DFT results

Cs2KMnF6 (space group I4/mmm, no. 139) by r²SCAN+U -> cell volume V (Z = 2) 369.6 Å³
L12 PtCu3 by PBE -> cell volume V 51.89 Å³, number of atoms in the cell 4
NiAs-type NbS (space group P63/mmc) by r2SCAN -> cell volume V 62.42 Å³, number of atoms in the cell 4
Na2InClBr2 (space group P3m1, no. 156) by PET-MAD-S 1.6 (machine-learned potential) -> cell volume V 168.3 Å³, number of formula units Z 1, volume per atom 28.05 Å³
Sr2VSi2O8 (space group P4bm, no. 100) by PBE+U -> cell volume V 366.3 Å³, number of formula units Z 2
KCu2TaSe4 (space group Ama2, no. 40) by r²SCAN+rVV10 -> cell volume V (32 atoms) 810.9 Å³
Zr4Zn2In5 (space group P2/m) by PET-OMat-S (machine-learned potential) -> cell volume V (11 atoms) 233.8 Å³
CoNiSi4 (space group R-3m) by GFN1-xTB (tight binding) -> cell volume V (hexagonal axes, 36 atoms) 511.9 Å³
Al6N5As (space group P31m) by r2SCAN -> cell volume V 142.6 Å³, number of formula units Z 1
Zn(OH)2·H2O (space group P2_1, no. 4) by r²SCAN+rVV10 -> cell volume V (Z = 2) 119.0 Å³
MgO (magnesium oxide) (space group P3m1, no. 156) by r²SCAN+D3(BJ)+SOC -> cell volume V 140.5 Å³, number of formula units Z 6
BaIn4Ge2 (space group P4_2/mnm, no. 136) by r2SCAN -> cell volume V 378.9 Å³, number of atoms in the cell 14
CaCo4O8 (space group C2/m, no. 12) by r²SCAN+U -> cell volume V 298.7 Å³, number of atoms in the cell 26
2H-tungsten ditelluride by LDA -> cell volume V 145.3 Å³, number of formula units Z 2
Ga2TeSe (space group P3m1) by SevenNet-0+D3(BJ) (machine-learned potential) -> cell volume V 434.7 Å³, number of formula units Z 4
GeSnO (space group P3m1, no. 156) by LDA -> cell volume V 50.74 Å³, number of atoms in the cell 3
Be2SeS (space group P-4m2, no. 115) by r²SCAN+rVV10 -> cell volume V 62.88 Å³, number of formula units Z 1
Mg3NiIn3Ge2 (space group P-62m, no. 189) by MACE-MPA-0 (machine-learned potential) -> cell volume V (Z = 1) 182.7 Å³
Ba2SrCaSn4O12 (space group I4/mmm) by MACE-MPA-0+D3(BJ) (machine-learned potential) -> cell volume V 555.4 Å³, number of atoms in the cell 40, volume per atom 13.89 Å³
Hf2ZrFeCu2Al3 (space group Amm2, no. 38) by r2SCAN -> cell volume V 290.7 Å³, number of formula units Z 2
Zr5Al3 (space group P63/mcm) by r²SCAN+rVV10 -> cell volume V 331.0 Å³, number of formula units Z 2
RbFeGaAs2 (space group I-4m2, no. 119) by r2SCAN -> cell volume V (Z = 2) 241.2 Å³, volume per atom 24.12 Å³
Gd2Rh6B (space group R3m, no. 160) by r2SCAN -> cell volume V (hexagonal axes, 54 atoms) 863.5 Å³, volume per atom 15.99 Å³
Th4AsP3Te4 (space group I-42m, no. 121) by r²SCAN+SOC -> cell volume V 645.3 Å³, number of atoms in the cell 24, volume per atom 26.89 Å³